Calculated properties

According to SCAN, SrMg2Ag3 (P6/mmm) has an average DOS within approximately ±0.2 eV of the Fermi level of 0.378 states/eV per atom.